With r²SCAN+rVV10, we obtain for HS (F-43m) a unit cell volume of 84.15 Å³ and a number of atoms in the cell of 8.
Calculations on CoSO4 (Cmcm) with r²SCAN+U yield a unit cell volume (Z = 4) of 268.3 Å³.
Calculations on BaSiN2 (Cmce) with r²SCAN yield a unit cell volume (32 atoms) of 487.7 Å³.
Calculations on PdInSn (P42/mmc) with LDA yield a unit cell volume (6 atoms) of 128.9 Å³.
With vdW-DF-cx, we obtain for Ta2Mn3O8 (I4_1/a) a unit cell volume (104 atoms) of 1226 Å³.
Calculations on VNa3Te4 (P-43m) with PET-OMAD-S (machine-learned potential) yield a unit cell volume (8 atoms) of 422.0 Å³.
Calculations on In3ZnBa (I-4m2) with r²SCAN yield a unit cell volume (10 atoms) of 279.9 Å³ and a volume per atom of 27.99 Å³.
Calculations on IrCo3Cu4Te8 (R-3m) with GGA-PBEsol yield a unit cell volume (hexagonal axes, Z = 3) of 1131 Å³.
With GGA-PBEsol, we obtain for Pt3RhCoLa (Imma) (remark: not the ground state) a unit cell volume (Z = 4) of 411.2 Å³.
Calculations on TiSnS3Se (P3m1) with r²SCAN+rVV10 yield a unit cell volume of 132.1 Å³ and a number of formula units Z of 1.
With optB88-vdW, we obtain for ZnSrO2 (P4/mmm) a unit cell volume of 56.21 Å³ and a number of atoms in the cell of 4.
With PET-OMat-S+D3(BJ) (machine-learned potential), we obtain for Zr3S4Se2 (C2/m) a unit cell volume (Z = 2) of 409.1 Å³.
Calculations on Sc2NAs (R-3m) with r²SCAN yield a unit cell volume (hexagonal axes) of 185.8 Å³ and a number of atoms in the cell of 12.
With HSE, we obtain for Mn2CeBaO6 (P4/mmm) (remark: doubtful: the cell isn't fully relaxed) a unit cell volume of 117.5 Å³ and a number of atoms in the cell of 10.
With r²SCAN+rVV10, we obtain for InSCl (P3m1) a unit cell volume (3 atoms) of 83.04 Å³ and a volume per atom of 27.68 Å³.
Calculations on ZnPt2Sc (Fmmm) with r²SCAN yield a unit cell volume (Z = 4) of 250.0 Å³ and a volume per atom of 15.63 Å³.
Calculations on PtCeSi (I4_1md) with GGA-PBE yield a unit cell volume (Z = 4) of 252.2 Å³ and a volume per atom of 21.02 Å³.
With rMS-RPBEl, we obtain for RuMnW2 (Fm-3m) a unit cell volume (Z = 4) of 229.3 Å³.
Calculations on BaCl2 (Pnma) with PET-OMat-S+D3(BJ) (machine-learned potential) yield a unit cell volume of 353.4 Å³ and a number of atoms in the cell of 12.
With r²SCAN, we obtain for Cu10MgSr (Pmmm) a unit cell volume (12 atoms) of 175.0 Å³.
With r²SCAN, we obtain for SnCuHf (P6_3/mmc) a unit cell volume (Z = 2) of 108.6 Å³ and a volume per atom of 18.09 Å³.
With r²SCAN, we obtain for TiFe3Ba4O12 (P3m1) a unit cell volume (20 atoms) of 277.2 Å³.
Calculations on BiCsBr4 (P2_1/c) with r²SCAN+rVV10 yield a unit cell volume of 922.1 Å³, a number of formula units Z of 4 and a volume per atom of 38.42 Å³.
Calculations on ordered W0.25Mo0.75Te2 (Imm2) with rVV10 yield a unit cell volume of 638.3 Å³, a number of atoms in the cell of 24 and a volume per atom of 26.59 Å³.